DFT results

When monoclinic germanium monoarsenide (absolute temperature 300 K) is calculated with r2SCAN+rVV10, the intragranular κ_lat along the a axis (grain size 100 nm) is 2.2 W/m·K, the single-grain lattice thermal conductivity κl (b axis, 100 nm grain) is 14 W/m·K and the grain-interior phonon thermal conductivity parallel to c at 100 nm grain size is 2.9 W/m·K.
We ran r2SCAN meta-GGA on an isolated Al solute atom in Ni3In (P63/mmc) (remark: it replaces In) and found that its solution energy E_sol at solute saturation is 0.15 eV and its solute misfit volume is -6.3 Å³ per solute atom.
When wilkmanite (trinickel tetraselenide) (C2/m) is calculated with r2SCAN meta-GGA, the formation energy per atom is -0.33 eV atom⁻¹.
When Ag4Mn3O8 (R32) is calculated with HSE06 hybrid DFT, the theoretical minimum direct energy gap is 2.03 eV.
We ran r2SCAN+rVV10 with HSE06 band edges on the Te(As) defect in BaAs2 (Pc) (at (0.9, 0.35, 0.71), Wyckoff 2a) and found that its emission FWHM at 300 K for hole capture in charge state 0 is 0.27 eV.
We ran r2SCAN+rVV10 on K3Cr2P3S12 (P21/c) and found that its max. atomic-sphere spin moment ms is 2.72 Bohr magnetons and its E(best non-AM order) − E(best AM order) is 0.0 meV per magnetic atom.
We ran HSE06 hybrid DFT on Cu2GaFeTe4 (I-4) and found that its D(E) averaged from about 0.2 eV below to about 0.2 eV above EF is 0.252 states/eV per atom, its spin polarisation near the Fermi level is 90.37 % and its highest spin magnetic moment among all atomic sites is 3.362 Bohr magnetons.
When FeRuP4 (P2/m) is calculated with r2SCAN with spin–orbit coupling (remark: The undoped crystal's own electrons and holes change the coefficient by 10 μV/K or more up to 10¹⁹ per cm³ at 600 K and up to 10²⁰ at 900 K, and the second set's often at heavier doping and lower temperature too. Those values hang on the gap, and on giving electrons and holes the same relaxation time. r2SCAN usually makes a gap too narrow. HSE06 gives these bands a gap of 1.11 eV), the Seebeck coefficient α without doping (third most conductive axis, T = 300 K) is 228 μV K⁻¹, the Seebeck coefficient α without doping (third most conductive axis, T = 600 K) is 98 μV K⁻¹ and the Seebeck coefficient α without doping (third most conductive axis, T = 900 K) is 33 μV K⁻¹.